DFT results

Within DFT-HSE06, CrPt₂Zn [P4/mmm, No. 123] is found to have a net moment of 0.00 μB/formula unit.
Within DFT-PBEsol, Ni2Cu3 [Immm] is found to have a net moment of 0.50 μB/formula unit.
Within DFT (LDA), Co₂LaPSi [I4mm, No. 107] is found to have a net moment of 1.17 μB/formula unit.
Within PBE+U, Cu₄Ga₄Gd₃ [Cm, No. 8] is found to have a net moment of 0.00 μB/formula unit.
Within PBE+D3(BJ), ScTe₁₀V [Amm2, No. 38] (remark: another spin order may be lower) is found to have a net moment of 0.88 μB/formula unit.
Within DFT (LDA), Fe₂Ni₃PtV₂ [I4mm, No. 107] (remark: another spin order may be lower) is found to have a net moment of 5.75 μB/formula unit.
Within DFT-r2SCAN, NiPt4 [R-3m] (remark: the magnetic order is undecided) is found to have a net moment of 0.00 μB/formula unit.
Within DFT-r2SCAN, Ga₂O₉Sn₂Ti₂ [Pbcn, No. 60] is found to have a net moment of 0.00 μB/formula unit.